## Ca3Au4Ga4 (space group Immm, orthorhombic), (114) slab
DFT (r2SCAN) results
surface energy σ: 0.86 J/m²

## calcite-type ferric borate, (10-14) slab, top layer O, then FeBO
r2SCAN+U results
surface energy σ: 0.87 J/m²

## BaRhPd7Bi24 (space group R3), (11-20) surface
r2SCAN+rVV10 results
surface energy σ: 0.70 J/m²

## Ti4Sb3 (space group I-43d), (611) surface
DFT (r2SCAN) results
surface energy σ: 1.14 J/m²

## Sr3Pd2Sb4 (space group C2/m), (100) surface, ending in half a plane of Sr over Sb
r2SCAN+rVV10 results
surface energy σ: 0.88 J/m²

## Pr2Rh2Cu (space group C2/c, monoclinic), (110) slab
DFT (r2SCAN) results
surface energy σ: 1.22 J/m²

## Ga4GeSb2Te (space group I-42m, tetragonal), (100) slab, 9.0-Å-thick slab
HISS results
remark: doubtful: it includes the strain energy of another functional's geometry
surface energy σ: 0.89 J/m²

## Ba3Au4Sn4 (space group Immm, orthorhombic), (107) slab
DFT (PBEsol) results
surface energy σ: 0.64 J/m²

## AgTe2Se4 (space group P-1, triclinic), (010) slab, top layer a half layer of Te, then Se
r2SCAN+rVV10 results
surface energy σ: 0.26 J/m²

## Sc2Fe3Al (space group P63/mmc), (11-22) surface
DFT (r2SCAN) results
surface energy σ: 1.86 J/m²

## Ti2BN (space group Cm, monoclinic), (20-1) slab
DFT (r2SCAN) results
surface energy σ: 2.58 J/m²

## Ba2Sr6Au (space group Fm-3m), (111) surface, 7.0 Å film
r2SCAN+SOC results
surface energy σ: 0.32 J/m²